Calculated properties

Task: estimate the PBEsol result for FrAgCu2Se2 (No. 12).
Answer: unit cell volume (12 atoms) 368.9 Å³

Task: estimate the LDA result for BaCaTe2 (R3m).
Answer: cell volume (hexagonal axes, 12 atoms) 421.1 Å³ and volume per atom 35.09 Å³

Task: estimate the HSE06 result for RbPbBi (P63mc).
Answer: cell volume V 258.2 Å³, number of atoms in the cell 6 and volume per atom 43.03 Å³

Task: estimate the PET-OMat-S (machine-learned potential) result for Ca2IrZnC (No. 123).
Answer: volume of the unit cell (5 atoms) 101.0 Å³

Task: estimate the r2SCAN+rVV10 result for FeI3 (C2/m).
Answer: unit cell volume 561.1 Å³ and number of formula units Z 4

Q: What does WC give for Sn2Ge3Se6 (No. 5)?
A: The volume of the unit cell is 549.7 Å³ and the number of formula units Z is 2.

Task: estimate the r2SCAN+rVV10 result for Cs3(SeH)Se (No. 14).
Answer: volume of the unit cell 880.8 Å³ and number of atoms in the cell 24

Task: estimate the r²SCAN result for Ga2Al3Sb5 (No. 8).
Answer: conventional cell volume 585.7 Å³ and number of formula units Z 2